Crystal  Space group  Case  Functional  Remark  Result  observed
Sb2Se2Te  #166  vanadium at the antimony position, 1 of 14 replaced  PBEsol  doubtful: it includes the strain energy of another functional's geometry  substitution energy -0.41 eV  -
CdBe3STe3  #160  -  PET-MAD-S 1.6 (machine-learned potential)  -  lowest zone-center optical phonon frequency (negative if imaginary) 70.55 cm-1  -
rock salt PbTe  -  lanthanum at the lead position (La_Pb), under the most favorable growth conditions for the defect  r²SCAN+rVV10 with HSE06 band edges  -  ΔE_f(q = +1) with the Fermi energy at the VBM -0.73 eV; ΔE_f(q = 0) with the Fermi energy at the VBM 0.41 eV  -
Zr2CuAuIn2  #6  -  r2SCAN  -  average Bader volume of Zr 16.2 Å^3; average Bader volume of Cu 19.6 Å^3; average Bader volume of Au 27.9 Å^3; average Bader volume of In 23.9 Å^3  -
Sn6As2Te3Se  C2/m  -  r²SCAN+rVV10  -  per-atom electron population of the occupied Sn(5s) states 1.8; mean energy of the filled tin 5s states measured from the Fermi level -6.32 eV; per-atom electron population of the occupied Sn(5p) states 2.0; per-atom electron population of the occupied As(4s) states 1.7; mean energy of the filled arsenic 4s states measured from the Fermi level -10.73 eV; per-atom electron population of the occupied As(4p) states 3.6  -
KU2O6  #216  -  r²SCAN+U  -  V/N 16.8 Å^3/atom  -
YMn2B6  #71  -  r2SCAN  -  magnetic moment per atom 0.00 Bohr magnetons per atom  -
Gd(SeO4)Cl  C2/m  -  r2SCAN  -  VB effective density of states at 300 K 3.2e+20 cm⁻³; energy separation to the next valence band of the same spin 0.29 eV; separation of the valence-band edges of the two spin channels 0.05 eV  -
NiSbO2  #20  -  r²SCAN+U  -  magnetic moment per atom 0.00 Bohr magnetons per atom  -
Ag2CdGeS4  #121  -  r2SCAN  -  V/N 23.0 Å^3/atom  -
WMo3Se2S6  #156  -  r²SCAN and r²SCAN+rVV10  -  largest linear electro-optic coefficient 0.20 pm/V; largest EO figure of merit n³r 8.78 pm/V; maximum electro-optic figure of merit n³r/ε (ε along the field) 0.71 pm/V  -
SrPbSn2O6  #121  -  MACE-MPA-0 (machine-learned potential)  -  V/N 13.8 Å^3/atom  -
Bi2AlCrO6  #146  -  r²SCAN+U  -  electron effective mass for density of states calculations 1.0 m0; electron effective density of states (Nc) at 300 K 2.5e+19 cm⁻³; splitting between the lowest CB and the next like-spin CB 0.55 eV; valence-band hole effective mass 3.9 m0; valence band DOS mass 9.7 m0; VB effective density of states at 300 K 7.6e+20 cm⁻³  -
Rh2Ir  #71  -  r2SCAN  -  imaginary part of the dielectric constant due to interband transitions at 3 eV 16; imaginary part of the dielectric constant due to interband transitions at 5 eV 3.9  -
Cu2HfTe2S  #12  hafnium-on-copper antisite (Hf_Cu), 4i site at (0.05, 0, 0.14), under the growth conditions most favorable for the defect  r²SCAN with HSE06 band edges  further charges may be stable  ΔE_f(q = +3) with the Fermi energy at the VBM 2.62 eV; ΔE_f(q = +2) with the Fermi energy at the VBM 2.33 eV; ΔE_f(q = +1) with the Fermi energy at the VBM 2.49 eV; ΔE_f(q = 0) with the Fermi energy at the VBM 2.86 eV  -
CsK2Ho(PO4)2  #164  -  G₀W₀@r²SCAN  4f levels left out  calculated E_g (G0W0) 8.43 eV  -
hcp Co  -  (20-21) face  r2SCAN  -  E_vac − E_F 4.70 eV  Co (P63/mmc): work function = 5 eV (approximate mid-value of reported values)
Sc6ReO12  #148  neutral scandium-site vacancy (V_Sc), 38-atom supercell, elemental reference states  r²SCAN+D3(BJ)-ATM  doubtful: it includes the strain energy of another functional's geometry  formation enthalpy 10.78 eV  -
Ta11O2  #1  -  r2SCAN  -  calculated SOC-corrected band gap 0.00 eV  -
LiSbPo2  #15  -  r²SCAN+rVV10  -  imaginary part of the dielectric constant due to interband transitions at 0.5 eV 33; imaginary part of the dielectric constant due to interband transitions at 0.75 eV 33; imaginary part of the dielectric constant due to interband transitions at 1 eV 36; imaginary part of the dielectric constant due to interband transitions at 1.25 eV 35; imaginary part of the dielectric constant due to interband transitions at 1.5 eV 26; imaginary part of the dielectric constant due to interband transitions at 2 eV 36  -
Mg4IrAuIn2  P-6m2  -  LDA  -  density of states within about 0.2 eV of the Fermi energy 0.362 states/eV per atom  -
cuprite (Cu2O)  -  temperature: 300, grain: 50  r²SCAN+U  -  phonon thermal conductivity κ_ph in the direction where it is highest, from the Boltzmann equation with r2SCAN+U at 300 K 2.96 W/mK; κ_l,avg (300 K, isotopically pure, BTE, r²SCAN+U) 2.99 W/mK; 4-phonon to total scattering rate ratio τ_4ph⁻¹/τ_tot⁻¹ for heat-carrying modes (phonon BTE, r2SCAN+U, 300 K) 28.5 %; mean free path at which the normalized cumulative κ_ph reaches 0.5 at 300 K in r²SCAN+U BTE calculations 5.2 nm; κ_ph,a (300 K, r2SCAN+U BTE) 2.96 W/mK; κ_lat,b (300 K, BTE, r²SCAN+U) 2.96 W/mK  thermal conductivity = 0.0558 W/(cm K) (299.6 K, 99.96% pure, large single crystal)
Sc5GeTe4  #87  -  r2SCAN  -  bare Drude plasma energy 3.31 eV; smallest principal value of unscreened ħω_p 2.93 eV; ħω of the lowest plasmon 16.88 eV; solar absorptivity of the opaque material 61 %; visible light transmission (VLT) through a 10 nm film 43 %; bandwidth of hyperbolic dispersion 0.00 eV  -
TiNi2Al3  #123  -  r2SCAN  -  bare Drude plasma energy 4.37 eV; smallest principal value of unscreened ħω_p 4.06 eV; ħω of the lowest plasmon 17.75 eV; plasmonic figure of merit −ε′/ε″ at 633 nm 0.14; solar absorptivity of the opaque material 42 %; visible light transmission (VLT) through a 10 nm film 28 %  -
ordered SrSe0.25S0.75  #123  -  r²SCAN+rVV10 shifted to the HSE06 gap  -  refractive index extrapolated to infinite wavelength 2.10; ε_inf 4.42; n at 589 nm 2.19; Δn(λ → ∞) 0.001; birefringence at a wavelength of 589 nm 0.002; V_d 17  -
Ir4NiSi2  #166  -  HSE06  -  density of states within about 0.2 eV of the Fermi energy 0.420 states/eV per atom  -
ScIr2Al2  P4/mbm  -  r2SCAN  -  bandwidth of hyperbolic dispersion 0.00 eV; ⟨ε_2^inter⟩ (800–2500 nm) 35  -
SrLaScO4  #36  -  r2SCAN  -  electron effective mass m_e* along the c direction 0.61 m0; electron effective mass m_e* along the a direction 0.86 m0; electron effective mass m_e* along the b direction 4.3 m0  -
Ge2Se3S  #8  -  r²SCAN+rVV10 and r²SCAN  -  wavenumber of the most intense infrared band 244 cm-1; I_IR of the strongest band 468 km/mol; total intensity of the IR-active modes 1162 km/mol; frequency of the highest polar LO mode 415 cm-1  -
Rb2La2CeO6  #12  -  r2SCAN  -  V/N 21.0 Å^3/atom  -
Li3Cu4FeO8  #12  -  HSE06  -  maximum magnitude of the atomic-sphere moment μ(Fe) 4.04 Bohr magnetons; maximum magnitude of the atomic-sphere moment μ(Cu) 1.05 Bohr magnetons; maximum magnitude of the atomic-sphere moment μ(O) 0.41 Bohr magnetons  -
LuMnAsTe  #129  -  r²SCAN+rVV10  -  largest local moment 3.96 Bohr magnetons; J_s 0.00 T; abs(P(E_F)) 0.00 %; FM stabilisation energy against the most favourable competing order -342 meV per magnetic atom  -